formula  symmetry  theory  remark  result
SrBiCoSbO$_{6}$  R3  r²SCAN+U  -  max. atomic moment 2.59 μ_B; magnetic polarization J 0.00 T; lowest energy among non-FM spin configurations, referenced to FM -7 meV per magnetic atom
Zn$_{8}$Ti$_{7}$VN$_{16}$  P1  r²SCANh  the magnetic order is undecided  max. atomic moment 0.73 μ_B; magnetic polarization J 0.03 T; lowest energy among non-FM spin configurations, referenced to FM 0.0 meV per magnetic atom
NpHO  R$\bar{3}$m  r²SCAN  -  max. atomic moment 3.22 μ_B; magnetic polarization J 0.00 T
La$_{3}$NTe  Pnma  r²SCAN+rVV10  the magnetic order is undecided  max. atomic moment 0.09 μ_B; magnetic polarization J 0.06 T; absolute spin polarisation at the Fermi level 1 %
NiTi$_{2}$V$_{2}$N$_{3}$  P$\bar{3}$m1  r²SCAN  the magnetic order is undecided  max. atomic moment 0.39 μ_B; magnetic polarization J 0.18 T; absolute spin polarisation at the Fermi level 21 %; lowest energy among non-FM spin configurations, referenced to FM 1 meV per magnetic atom
FeInHf$_{2}$O$_{6}$  P2$_{1}$/c  r²SCAN+U  -  max. atomic moment 3.42 μ_B; magnetic polarization J 0.00 T; lowest energy among non-FM spin configurations, referenced to FM -27 meV per magnetic atom
Zn$_{8}$Ga$_{15}$TiO$_{32}$  R$\bar{3}$m  r²SCANh  the magnetic order is undecided  max. atomic moment 0.71 μ_B; magnetic polarization J 0.02 T
Y$_{6}$Se$_{2}$S$_{3}$  R$\bar{3}$m  r²SCAN+rVV10  the magnetic order is undecided  max. atomic moment 0.19 μ_B; magnetic polarization J 0.05 T; absolute spin polarisation at the Fermi level 17 %; lowest energy among non-FM spin configurations, referenced to FM 2 meV per magnetic atom
BaCrMoTe$_{4}$  Pnma  r²SCAN  -  max. atomic moment 3.27 μ_B; magnetic polarization J 0.00 T; lowest energy among non-FM spin configurations, referenced to FM -6.1 meV per magnetic atom
TiVO4  P2/c  r²SCAN+U  -  max. atomic moment 0.79 μ_B; magnetic polarization J 0.19 T; lowest energy among non-FM spin configurations, referenced to FM 2.4 meV per magnetic atom
Γ-Fe$_{4}$Zn$_{9}$  -  r²SCAN  -  max. atomic moment 2.92 μ_B; magnetic polarization J 0.69 T; absolute spin polarisation at the Fermi level 8 %; lowest energy among non-FM spin configurations, referenced to FM 7 meV per magnetic atom
TaMn$_{2}$  P6$_{3}$/mmc  r²SCAN  -  max. atomic moment 2.76 μ_B; magnetic polarization J 0.00 T; absolute spin polarisation at the Fermi level 0.00 %; lowest energy among non-FM spin configurations, referenced to FM -89 meV per magnetic atom